First-principles data

When CuRuO4 [Cmcm] is calculated with r²SCAN+rVV10, the mean atomic volume is 11 A^3/atom.
We ran r2SCAN on Ba<sub>2</sub>Mg<sub>3</sub>Pt<sub>2</sub> [C2/m, monoclinic] and found that its imaginary part of the dielectric constant due to interband transitions at 0.5 eV is 55, its imaginary part of the dielectric constant due to interband transitions at 0.75 eV is 43, its imaginary part of the dielectric constant due to interband transitions at 1 eV is 33, its imaginary part of the dielectric constant due to interband transitions at 1.25 eV is 28, its imaginary part of the dielectric constant due to interband transitions at 1.5 eV is 20 and its imaginary part of the dielectric constant due to interband transitions at 2 eV is 12.
When the (101) facet of RhPdBi<sub>4</sub> [P4/mmm, tetragonal] (t<sub>film</sub> = 15.4 Å) is calculated with r²SCAN+SOC, the density of electronic states g(E) within roughly 0.2 eV on either side of the Fermi level is 0.560 states/eV per atom.
We ran PBEsol on CoAg [P21/m] and found that its mean atomic volume is 14 A^3/atom.